Computed values

r²SCAN+rVV10 gives K2CrBr4 in P4/mmm a magnetic moment per formula unit of 0.00 μB.
r²SCAN+rVV10 predicts that SrNiGe2 in Cmcm has a magnetic moment per formula unit of 0.00 μB.